{"formula": "cubic magnesium silicide", "xc": "r2SCAN", "cell volume V [Å³]": 253.3, "number of formula units Z": 4}
{"formula": "RbAsF4", "sg": "C2, #5", "xc": "r2SCAN", "cell volume V [Å³]": 220.6, "number of atoms in the cell": 12}
{"formula": "Ni3Se2S", "sg": "P63/mmc", "xc": "r2SCAN", "cell volume V (Z = 2) [Å³]": 185.5}
{"formula": "HfWCN", "sg": "P4/mmm, #123", "xc": "PBEsol", "cell volume V [Å³]": 43.28, "number of formula units Z": 1, "volume per atom [Å³]": 10.82}
{"formula": "intermetallic Ag9Cu", "sg": "P4/m, #83", "xc": "PET-OMAD-S (machine-learned potential)", "cell volume V (Z = 1) [Å³]": 161.2}
{"formula": "MgCdSTe", "sg": "P4/mmm, #123", "xc": "HSE06", "cell volume V (4 atoms) [Å³]": 93.82, "volume per atom [Å³]": 23.46}
{"formula": "ZnGa3AsTe4", "sg": "P1, #1", "xc": "PBEsol", "cell volume V (Z = 2) [Å³]": 503.9}
{"formula": "cesium copper magnesium fluoride (CsCuMgF6)", "sg": "Imma, #74", "xc": "PBE", "cell volume V (36 atoms) [Å³]": 560.5}
{"formula": "intermetallic NiAuSn4", "sg": "P4/mmm, #123", "xc": "PBEsol", "cell volume V [Å³]": 134.1, "number of formula units Z": 1, "volume per atom [Å³]": 22.34}
{"formula": "intermetallic LiAgGa2", "sg": "P4/mmm, #123", "xc": "r2SCAN+rVV10", "cell volume V [Å³]": 62.60, "number of atoms in the cell": 4}
{"formula": "Ca2Y2MnFeZr2O12", "sg": "Cc, #9", "xc": "r2SCAN", "cell volume V (80 atoms) [Å³]": 966.4}
{"formula": "intermetallic NbTa", "sg": "Pm-3m, #221", "xc": "PBE", "cell volume V [Å³]": 36.53, "number of atoms in the cell": 2}
{"formula": "intermetallic Hf2Mn", "sg": "C2/m, #12", "xc": "r2SCAN", "remark": "doubtful: a missing or small moment may come from starting with too little spin, or none", "cell volume V [Å³]": 215.7, "number of atoms in the cell": 12}
{"formula": "CsVTeSe2", "sg": "P-1, #2", "xc": "MACE-MPA-0 (machine-learned potential)", "cell volume V (Z = 2) [Å³]": 356.4}
{"formula": "Ca2La3Pd4", "sg": "P21/c", "xc": "r2SCAN", "cell volume V [Å³]": 474.3, "number of atoms in the cell": 18}
{"formula": "Sc8Se7S5", "sg": "C2, #5", "xc": "PBEsol", "cell volume V [Å³]": 881.4, "number of atoms in the cell": 40}